First-principles data

cubic potassium tantalum oxide was studied in rSCAN, where its conventional cell volume equals 63.59 Å³ and its number of atoms in the cell equals 5.
Within r2SCAN+U, monoclinic Ge1 Ni4 O8 Ti1 (Cm) is found to have a volume of the conventional unit cell (28 atoms) of 289.8 Å³ and a volume per atom of 10.35 Å³.
Within hybrid DFT (HSE06), BeAlPTe (R3m) is found to have a unit cell volume (hexagonal axes, 12 atoms) of 256.6 Å³ and a volume per atom of 21.38 Å³.
rock salt zirconium mononitride (Fm-3m) was studied in DFT-PBEsol, where its volume of the unit cell equals 94.47 Å³, its number of formula units Z equals 4 and its volume per atom equals 11.81 Å³.
tetragonal Fe1 Ge1 Tb1 (P4/nmm) was studied in DFT (r2SCAN), where its cell volume equals 115.4 Å³ and its number of atoms in the cell equals 6.
triclinic MnBr2 (manganese dibromide) (P-1) was studied in r2SCAN+U+rVV10, where its unit cell volume equals 475.7 Å³, its number of formula units Z equals 6 and its volume per atom equals 26.43 Å³.
monoclinic Al1 Cs1 In2 K2 Se6 (C2) was studied in r2SCAN+rVV10, where its cell volume V (96 atoms) equals 2967 Å³.
zinc-blende CdSe (F-43m) was studied in MACE-MPA-0+D3(BJ) (machine-learned potential), where its volume of the unit cell equals 231.5 Å³, its number of formula units Z equals 4 and its volume per atom equals 28.94 Å³.
Within r2SCANh, monoclinic Cu11 K1 O16 P4 (Cm) is found to have a volume of the conventional unit cell of 832.0 Å³ and a number of atoms in the cell of 64.
tetragonal La10 O1 Se14 (I4_1/acd) was studied in revPBE, where its conventional cell volume (200 atoms) equals 5552 Å³.
Sn3N4 (I-43d) was studied in DFT-PBEsol, where its unit-cell volume (Z = 4) equals 409.4 Å³.
Within DFT (LDA), cubic Bi2 Pt1 (Fm-3m) is found to have a volume of the unit cell (12 atoms) of 301.8 Å³ and a volume per atom of 25.15 Å³.